First-principles data

NiSc6Si2 (P-62m)
functional: DFT (r2SCAN)
volume: 19.8 Å³/atom

Fe4NiSi3 (P-31m)
functional: DFT (r2SCAN)
density: 6.72 g/cm³
energy above competing phases: 45 meV/atom
cohesive energy: 4.92 eV/atom
states at Fermi level: 0.45 per eV per atom

Au4Cu9Sr (I4/mcm)
functional: DFT (r2SCAN)
plasma energy in r2SCAN: 4.95 eV
resistivity at 300 K of a square wire 8 nm wide in r2SCAN: 26.1 μΩ cm
phonon-limited resistivity at 77 K by Ziman's formula in r2SCAN: 1.91 μΩ cm
Drude lifetime of the electrons at 300 K in r2SCAN: 20.3 fs
rise of the phonon-limited resistivity with temperature at 300 K in r2SCAN: 0.349 % per K
ratio of the highest to the lowest resistivity by direction in r2SCAN: 1.30

AlF3 (Cmcm), (110) surface
functional: DFT (r2SCAN)
surface energy: 0.69 J/m2